r²SCAN run on ordered CaZr0.5Ti0.5O3 (P21/c, #14) finished: volume of the unit cell (20 atoms) = 240.2 Å³